r²SCAN gives Ag3Ba4Te (space group Pm, No. 6) a formation energy relative to the convex hull of 104 meV per atom, a cohesive energy of 3.00 eV/atom, a N(E_F) of 0.66 per eV per atom, a γ_bare of 12.40 mJ/(mol K²), a ρ of 5.52 g/cm^3 and a DFT+SOC formation energy of -0.624 eV/atom.
r²SCAN predicts that Sr3FeN3 (space group P63/m) has a formation energy relative to the convex hull of 0.0 meV per atom, a cohesive energy of 4.29 eV/atom, a N(E_F) of 0.03 per eV per atom, a γ_bare of 0.49 mJ/(mol K²) and a ρ of 4.52 g/cm^3.
r²SCAN gives Np5YP6 (space group C2/m, No. 12) a formation energy relative to the convex hull of 0.0 meV per atom, a cohesive energy of 5.46 eV/atom, a N(E_F) of 0.23 per eV per atom, a γ_bare of 6.5 mJ/(mol K²), a ρ of 8.48 g/cm^3 and a DFT+SOC formation energy of -1.570 eV/atom.
r²SCAN gives Sc2Rh3Ge5 (space group Cmc21) a formation energy relative to the convex hull of 43 meV per atom, a cohesive energy of 5.10 eV/atom, a N(E_F) of 0.35 per eV per atom, a γ_bare of 8.3 mJ/(mol K²) and a ρ of 7.70 g/cm^3.